First-principles data

formula & symmetry & method & result \\
\hline
Sc$_{6}$Te$_{3}$SeS$_{2}$ & C2/m, #12 & r2SCAN meta-GGA & width of the energy range where the principal components of Re ε differ in sign 0.11 eV; avg. Im ε$_{inter}$ for λ from 800 to 2500 nm 19 \\
Pd$_{3}$Ge (palladium germanide) & I4/mcm, #140 & r2SCAN meta-GGA & real part of the dielectric function at 633 nm -3.3; optical dielectric constant (imaginary part, 633 nm) 29 \\